When CsPbBr3 (cesium lead bromide) (#62) is calculated with a learned potential, harmonic, on a structure that the potential relaxed and DFT didn't, the ratio of the lowest phonon gap's upper edge to its lower (1 if there is no gap) by a learned potential is 1, the zero-point energy by a learned potential is 13.2 meV per atom and the vibrational entropy at 298 K by a learned potential is 281.0 J/(mol K).

When FeAgOBr2 (#14) is calculated with a learned potential, harmonic, on a structure that the potential relaxed and DFT didn't, the ratio of the lowest phonon gap's upper edge to its lower (1 if there is no gap) by a learned potential is 1.02, the zero-point energy by a learned potential is 35.0 meV per atom and the vibrational entropy at 298 K by a learned potential is 196.0 J/(mol K).

When SrGa2Te4 (I422) (element: Sr) is calculated with PET-MAD, harmonic (on a structure that the potential relaxed and DFT didn't), the ratio of the lowest phonon gap's upper edge to its lower (1 if there is no gap) by a learned potential is 1.21, the zero-point energy by a learned potential is 21.1 meV per atom, the vibrational entropy at 298 K by a learned potential is 310.1 J/(mol K), the harmonic heat capacity at 298 K by a learned potential is 169.4 J/(mol K), the mean frequency of Sr's vibrations by a learned potential is 83 cm⁻¹ and the root-mean-square displacement of Sr along one axis at 298 K by a learned potential is 0.137 Å.

We ran a learned potential, harmonic, on a structure that the potential relaxed and DFT didn't on InLuPbS4 (#62) (element: Pb) and found that its ratio of the lowest phonon gap's upper edge to its lower (1 if there is no gap) by a learned potential is 1.03, its zero-point energy by a learned potential is 31.7 meV per atom, its vibrational entropy at 298 K by a learned potential is 249.9 J/(mol K), its mean frequency of Pb's vibrations by a learned potential is 54 cm⁻¹ and its root-mean-square displacement of Pb along one axis at 298 K by a learned potential is 0.141 Å.

When Ti2NbMo2 (I4/mmm) is calculated with PET-MAD, harmonic (on a structure that the potential relaxed and DFT didn't), the ratio of the lowest phonon gap's upper edge to its lower (1 if there is no gap) by a learned potential is 1, the zero-point energy by a learned potential is 33.8 meV per atom, the vibrational entropy at 298 K by a learned potential is 153.0 J/(mol K) and the harmonic heat capacity at 298 K by a learned potential is 116.5 J/(mol K).

We ran a learned potential, harmonic, on a structure that the potential relaxed and DFT didn't on Rh3H8 (#221) and found that its ratio of the lowest phonon gap's upper edge to its lower (1 if there is no gap) by a learned potential is 2.47, its zero-point energy by a learned potential is 143.4 meV per atom and its vibrational entropy at 298 K by a learned potential is 116 J/(mol K).

We ran a learned potential, harmonic, on a structure that the potential relaxed and DFT didn't on Al2Ca3Ge4O14 (#5) and found that its ratio of the lowest phonon gap's upper edge to its lower (1 if there is no gap) by a learned potential is 1.02, its zero-point energy by a learned potential is 77.8 meV per atom and its vibrational entropy at 298 K by a learned potential is 391 J/(mol K).

We ran PET-OMat, harmonic (on a structure that the potential relaxed and DFT didn't) on NiF3 (P312) and found that its ratio of the lowest phonon gap's upper edge to its lower (1 if there is no gap) by a learned potential is 1.06, its zero-point energy by a learned potential is 58.4 meV per atom, its vibrational entropy at 298 K by a learned potential is 83.6 J/(mol K) and its harmonic heat capacity at 298 K by a learned potential is 80.8 J/(mol K).

When Cu3RbSe2 (#166) (element: Cu) is calculated with PET-OMAD, harmonic (on a structure that the potential relaxed and DFT didn't), the ratio of the lowest phonon gap's upper edge to its lower (1 if there is no gap) by a learned potential is 1.04, the zero-point energy by a learned potential is 24.3 meV per atom, the vibrational entropy at 298 K by a learned potential is 254.4 J/(mol K), the harmonic heat capacity at 298 K by a learned potential is 142.8 J/(mol K), the mean frequency of Cu's vibrations by a learned potential is 140 cm⁻¹ and the root-mean-square displacement of Cu along one axis at 298 K by a learned potential is 0.146 Å.

We ran PET-MAD, harmonic (on a structure that the potential relaxed and DFT didn't) on TaB3 (#12) and found that its ratio of the lowest phonon gap's upper edge to its lower (1 if there is no gap) by a learned potential is 1.47, its zero-point energy by a learned potential is 93.8 meV per atom, its vibrational entropy at 298 K by a learned potential is 55.2 J/(mol K) and its harmonic heat capacity at 298 K by a learned potential is 61.6 J/(mol K).

We ran PET-MAD, harmonic (on a structure that the potential relaxed and DFT didn't) on Tl2PdNa (#123) and found that its ratio of the lowest phonon gap's upper edge to its lower (1 if there is no gap) by a learned potential is 1, its zero-point energy by a learned potential is 15.1 meV per atom, its vibrational entropy at 298 K by a learned potential is 212.4 J/(mol K) and its harmonic heat capacity at 298 K by a learned potential is 98.0 J/(mol K).

We ran a learned potential, harmonic, on a structure that the potential relaxed and DFT didn't on BiB3S6 (#14) and found that its ratio of the lowest phonon gap's upper edge to its lower (1 if there is no gap) by a learned potential is 1.09, its zero-point energy by a learned potential is 67.7 meV per atom and its vibrational entropy at 298 K by a learned potential is 255 J/(mol K).

We ran PET-OMat, harmonic (on a structure that the potential relaxed and DFT didn't) on Gd2UO4Se (R-3m) and found that its ratio of the lowest phonon gap's upper edge to its lower (1 if there is no gap) by a learned potential is 1.22, its zero-point energy by a learned potential is 44.9 meV per atom, its vibrational entropy at 298 K by a learned potential is 218.4 J/(mol K) and its harmonic heat capacity at 298 K by a learned potential is 174.4 J/(mol K).

When Pd2SrH3 (#71) is calculated with a learned potential, harmonic, on a structure that the potential relaxed and DFT didn't, the ratio of the lowest phonon gap's upper edge to its lower (1 if there is no gap) by a learned potential is 1.92, the zero-point energy by a learned potential is 76.0 meV per atom and the vibrational entropy at 298 K by a learned potential is 144.6 J/(mol K).

We ran PET-OMat, harmonic, on a structure that the potential relaxed and DFT didn't on LaCoO3 (lanthanum cobaltite) (#2) and found that its ratio of the lowest phonon gap's upper edge to its lower (1 if there is no gap) by a learned potential is 1, its zero-point energy by a learned potential is 50.4 meV per atom and its vibrational entropy at 298 K by a learned potential is 119.5 J/(mol K).

When BiLuS3 (#161) is calculated with PET-MAD, harmonic (on a structure that the potential relaxed and DFT didn't), the ratio of the lowest phonon gap's upper edge to its lower (1 if there is no gap) by a learned potential is 1, the zero-point energy by a learned potential is 29.3 meV per atom, the vibrational entropy at 298 K by a learned potential is 186.5 J/(mol K) and the harmonic heat capacity at 298 K by a learned potential is 117.5 J/(mol K).